compound	space group	case	functional	remark	result
MgCdTe2	I-42d	neutral Mg vacancy, Mg-rich	r2SCAN+rVV10	-	ΔM_tot 0.0 μB
cubic perovskite LaAlO3	-	-	r2SCAN	-	elastic modulus c11 362 GPa; elastic modulus c12 137 GPa; elastic modulus c44 170 GPa
amorphous TiO (atomic ratio Ti:O = 33.3:66.7)	-	Ag interstitial (Ag_i)	HSE06	this method missed its lab check; a learned potential made the glass; only 2 of 6 sites gave a value	standard deviation of the site distribution of vertical levels for the 0 to +1 transition, referenced to the valence band top 0.12 eV
AuPt2Sn	P4/mmm	-	optB88-vdW	-	lowest zone-centre optic mode frequency (negative when imaginary) 53.55 1/cm
Sr4Nb2O9	P63/m	-	r2SCAN	-	m_e* (∥ ab) 3.0 m₀; electron effective mass m_e* along the c direction 4.4 m₀
LiYBr4	P2/m	-	r2SCAN+rVV10 shifted to the HSE06 gap	-	refractive index (589 nm, 42° from c) 1.87; refractive index along the b axis at 589 nm 1.91; 589 nm refractive index along an indicatrix axis inclined at 23° to a 1.94
Mg2IrSi2	P4/mbm	-	r2SCAN+SOC	-	calculated energy gap 0.00 eV
HfNb2Fe9	R-3m	-	r2SCAN	-	number of 5d electrons per hafnium atom in filled states 3.1; centre of gravity of the occupied Hf 5d states with respect to the Fermi energy -2.59 eV; number of 4d electrons per niobium atom in filled states 4.3; centre of gravity of the occupied Nb 4d states with respect to the Fermi energy -2.63 eV; number of 3d electrons per iron atom in filled states 6.8; centre of gravity of the occupied Fe 3d states with respect to the Fermi energy -2.67 eV